Calculated properties

DFT-PBE run on MnAg2Te2 [Ibam, orthorhombic] finished: cell volume (Z = 4) = 465.6 Å³
hybrid DFT (HSE06) run on Zn2CdMgSeS3 [Cm, monoclinic] finished: cell volume = 363.7 Å³, number of formula units Z = 2
revPBE run on rock-salt KCl [Fm-3m] finished: cell volume (Z = 4) = 279.9 Å³, volume per atom = 34.99 Å³
r2SCAN+rVV10 run on AlCu3P2 [P4_2/mcm, tetragonal] finished: cell volume (Z = 2) = 169.3 Å³
r2SCAN+U run on V4O9(OH) [Aem2] finished: cell volume (Z = 4) = 738.0 Å³
DFT (r2SCAN) run on Li4TiOsO6 [C2] finished: cell volume = 212.6 Å³, number of formula units Z = 2, volume per atom = 8.860 Å³
DFT-PBE run on Ga2RhRuY2 [Pmn2_1, orthorhombic] finished: cell volume (12 atoms) = 231.5 Å³
DFT-PBEsol run on NdIrSb [I41md] finished: cell volume (Z = 4) = 281.3 Å³